DFT results

compound; symmetry; theory; unit cell volume (Z = 2) [Å³]
orthorhombic HfCoZnIn; Imm2, no. 44; r2SCAN+rVV10; 125.4